crystal  symmetry  theory  unscreened plasma energy of free electrons [eV]  least unscreened plasma energy over polarisations [eV]  lowest plasmon [eV]  plasmonic quality −ε1/ε2 at 633 nm  sunlight absorbed by an opaque piece [%]  daylight through a 10 nm film [%]
ZnLa<sub>4</sub>Se<sub>3</sub>  I4/mmm  r²SCAN+rVV10  2.22  2.07  11.52  0.27  54  56